First-principles data

trigonal Ge3Si2C (P3m1, #156), uniaxially strained by -3% along [0001] | DFT (r2SCAN) | avg. transverse strain εT 0.529 %
hexagonal TiSiC2 (P6_3mc, #186), uniaxially strained by -1.5% along [11-20] | DFT (r2SCAN) | avg. transverse strain εT 0.331 %